{"compound": "orthorhombic V2RhPt5", "space_group": "Pbam", "system": "Au on the Pt site (Au_Pt) (site 1 of 3), 1 in 20", "method": "DFT-LDA", "N(E) within ~0.4 eV of EF [states/eV per atom]": 1.062, "electron spin polarization in an energy window around EF [%]": 57.94, "total spin moment ms of the cell [μ_B]": 7.992, "largest atomic spin magnetic moment [μ_B]": 1.289}
{"compound": "triclinic AlVO4", "space_group": "P-1", "system": "Cr on the vanadium site (Cr_V), site 2i at 0.48 0.2 0.38", "method": "HSE", "ε(0/+) − Ev [eV]": 2.04, "Ec − ε(0/+) [eV]": 2.67, "ε(-/0) − Ev [eV]": 3.13, "Ec − ε(-/0) [eV]": 1.58}
{"compound": "monoclinic NiCoTe4", "space_group": "P2/m", "method": "r2SCAN+rVV10", "real dielectric function ε1(633 nm)": -3.8, "dielectric loss factor ε″ at 633 nm wavelength": 24}
{"compound": "O3-type NaCrS2", "system": "at 600 K", "method": "r²SCAN", "a-axis lattice thermal conductivity [W m⁻¹ K⁻¹]": 5.5, "LTC along the b-axis [W m⁻¹ K⁻¹]": 5.5, "κph ∥ c [W m⁻¹ K⁻¹]": 1.8}
{"compound": "CuVP2S6", "space_group": "P1", "method": "r2SCAN+rVV10", "elastic constant C45 [GPa]": 0.1, "elastic constant C46 [GPa]": 0.9, "elastic constant C56 [GPa]": 0.1}
{"compound": "orthorhombic La3Cu2Zn2Si4", "space_group": "Immm", "method": "r²SCAN", "unscreened plasma energy of the conduction electrons [eV]": 2.84, "minimum Drude plasma frequency over polarization directions [eV]": 2.31, "position of the lowest plasmon resonance [eV]": 13.88, "αs (opaque sample) [%]": 49, "luminous transmittance of a 10 nm thick film [%]": 22, "hyperbolic bandwidth [eV]": 0.00}
{"compound": "tetragonal Zn2GeSiAs4", "space_group": "I-4", "method": "r²SCAN", "B0 [GPa]": 73}
{"compound": "KSn2I6", "space_group": "C2/m", "method": "r2SCAN+rVV10", "electric field gradient Vzz at K [×10²¹ V/m²]": 1.12, "EFG asymmetry parameter η at the K site": 0.08, "abs(CQ) for K [MHz]": 1.64, "highest pure quadrupole resonance frequency of potassium [MHz]": 0.821, "electric field gradient Vzz at Sn [×10²¹ V/m²]": -4.22, "EFG asymmetry parameter η at the Sn site": 0.37}
{"compound": "monoclinic Li4TiTe3O12", "space_group": "P2", "method": "r²SCAN", "average Bader volume per Li atom [Å³]": 3.3, "average Bader volume per Ti atom [Å³]": 6.9, "average Bader volume per Te atom [Å³]": 10.6, "average Bader volume per O atom [Å³]": 14.4}
{"compound": "orthorhombic RbK2Tl2Cl5", "space_group": "Immm", "method": "r2SCAN shifted to the HSE06 gap with spin–orbit coupling", "refractive index extrapolated to infinite wavelength": 1.79, "ε_inf": 3.22, "n(589 nm)": 1.85, "long-wavelength refractive-index anisotropy": 0.030, "589 nm birefringence": 0.041, "Abbe number (νd)": 20}
{"compound": "orthorhombic Sc6Co2Al", "space_group": "Immm", "method": "r²SCAN", "average Bader volume per Sc atom [Å³]": 14.4, "average Bader volume per Co atom [Å³]": 27.0, "average Bader volume per Al atom [Å³]": 35.7}
{"compound": "monoclinic Cd5HgS5Se", "space_group": "Cm", "method": "PET-OMat-S+D3(BJ) (machine-learned potential)", "B0 [GPa]": 57}
{"compound": "Im-3m molybdenum(110) on top of I4_122 cadmium diarsenide (110)", "method": "r2SCAN+rVV10 with HSE06 band edges", "remark": "this method failed a lab check: a barrier's change between two metals on one substrate", "Schottky barrier Φn [eV]": 0.224, "Schottky barrier Φp [eV]": 0.686}
{"compound": "trigonal CsCaYBr6", "space_group": "P-31c", "method": "r2SCAN+rVV10", "distance to the convex hull [meV atom⁻¹]": 29, "cohesive energy of the solid [eV per atom]": 3.98, "ρ_calc [g/cm³]": 3.39}
{"compound": "Au5In4", "space_group": "C2/m", "method": "r²SCAN", "ρλ along the worst axis [×10⁻¹⁶ Ω m²]": 14.6}
{"compound": "monoclinic In2TaNbO8", "space_group": "P2", "system": "+1.5% biaxial strain in the (010) plane", "method": "r2SCAN+D3(BJ)", "wavenumber of the lowest-lying optical phonon at the Brillouin zone centre (negative if imaginary) [cm⁻¹]": 112.9, "mean high-frequency relative permittivity": 4.695, "long-wavelength refractive index n∞ averaged over polarisation directions": 2.167}